Calculated properties

crystal, symmetry, theory, shear modulus [GPa], Young's modulus [GPa], Poisson ratio, density [g/cm³], hydrostatic bulk modulus [GPa], universal anisotropy index
C8H4ClN2OTl, P21/c, r2SCAN+rVV10, 6.2, 16.3, 0.31, 3.05, 13.6, 1.7
Nb7B4C4, Immm, r2SCAN, 199, 487, 0.22, 7.51, 293, 0.14